DFT results

formula, space group, system, method, result
Pb0.886Ge0.114Te, Fm-3m, random alloy, HSE, "separation between the VBM and the conduction-band edge close to wave vector (0.47, 0.47, 0.33) 1.40 eV"
Cu₂ZnSiSeS₃, Pmn2₁, configurationally random alloy, HSE, "separation between the VBM and the conduction-band edge close to wave vector (0, 0, 0.4) 2.71 eV"
Cu2Zn0.5Mg0.5SiSe4, Pmn21, random alloy, HSE, "separation between the VBM and the conduction-band edge close to wave vector (0, 0, 0.4) 2.27 eV"
WTe₀.₂₇₃S₁.₇₂₇, R3m, configurationally random alloy, HSE, "separation between the VBM and the conduction-band edge close to wave vector (0.33, 0.33, 0) 1.66 eV; separation between the VBM and the conduction-band edge close to wave vector (0.33, 0.33, 0.5) 1.69 eV"
MoTe₁.₅Se₀.₅, P6₃/mmc, configurationally random alloy, HSE, K-point conduction-band edge measured from the valence-band top 1.43 eV